Computed values

Q: What does r2SCAN give for Zr3ZnS in Cmcm?
A: The absorption cross section per unit volume of a small sphere in water from 400 to 700 nm is 16 μm²/μm³ and the absorption cross section per unit volume of a small sphere in water from 700 to 1350 nm is 5.8 μm²/μm³.

Q: What does r2SCAN give for Co3RhIr2 in P21/m?
A: The shortest Co–Ir bond length is 2.58 Å and the shortest Co–Rh bond length is 2.59 Å.

Q: What does r²SCAN+rVV10 give for Na2ZnBr4 in Pnma?
A: The B/G ratio is 2.44, the vl is 2.81 km/s, the transverse acoustic velocity is 1.44 km/s, the average sound velocity is 1.62 km/s, the Debye temperature is 157 K and the κph,min is 0.34 W/(m·K).

Q: What does r²SCAN+rVV10 give for Ba6Sb2PS in P21/c?
A: The Ba 5d projected DOS at the Fermi level (states/eV per Ba atom) is 0.43, the Sb 5s projected DOS at the Fermi level (states/eV per Sb atom) is 0.011, the Sb 5p projected DOS at the Fermi level (states/eV per Sb atom) is 0.099, the P 3p projected DOS at the Fermi level (states/eV per P atom) is 0.062 and the S 3p projected DOS at the Fermi level (states/eV per S atom) is 0.030.

Task: estimate the r²SCAN+rVV10 result for the (010) facet of Mg3Te2Se in Cc (terminated by Mg over MgTeSe).
Answer: surface relaxation Δz of the outer Mg atoms (relative to the slab center, outward positive) -0.51 Å

Task: estimate the PBEsol+SOC result for TiTa2Fe3 in P4/mmm.
Answer: net magnetic moment μ 0.3 μ_B/atom

Q: What does r²SCAN shifted to the HSE06 gap give for La2SeF4 in P42/mnm?
A: The optical absorption edge at 1 μm⁻¹ (direct transitions only) is 4.58 eV, the computed onset energy in excess of the band gap Eg is 0.02 eV, the optical absorption edge at 10 μm⁻¹ (direct transitions only) is 4.79 eV, the α_direct at λ = 589 nm is 0.00 per μm and the theoretical maximum power conversion efficiency of a 0.5 μm thick solar cell from direct absorption is 0.0 %.

Q: What does r2SCAN give for YSi3N5 in P212121?
A: The wavenumber of the most intense Raman band is 132 cm^-1, the percent area of the most intense Raman band is 25, the Raman efficiency (strongest line) is 92 ×10⁻⁹ per cm per sr, the total Raman efficiency S_tot is 370 ×10⁻⁹ per cm per sr and the average high-frequency dielectric constant ε∞ is 4.81.

Q: What does GW (G0W0 from r²SCAN) give for Ca3Zr2O7 in Cmcm?
A: The computed minimum direct band gap is 5.77 eV, the Z_VBM is 0.76, the CBM quasiparticle weight Z is 0.82, the computed electronic band gap Eg with SOC included is 5.76 eV and the computed lowest direct bandgap including spin-orbit interaction is 5.76 eV.

Q: What does r2SCAN give for Cu2AgZn2 in C2/m?
A: The electric field gradient (EFG) Vzz at zinc nuclei is 1.01 ×10²¹ V/m², the (Vxx − Vyy)/Vzz at the Zn site is 0.80, the Zn quadrupolar coupling magnitude is 2.97 MHz and the maximum zinc nuclear quadrupole resonance (NQR) frequency is 0.812 MHz.

Task: estimate the r²SCAN+rVV10 result for AgCl2 in P-1.
Answer: incompressibility 20 GPa

Q: What does r²SCAN with HSE06 band edges give for Sn on Bi's site in CaBi2Ta2O9 in Cmc21 (in the growth that favours it most)?
A: The formation energy for EF in the middle of the band gap is 1.19 eV.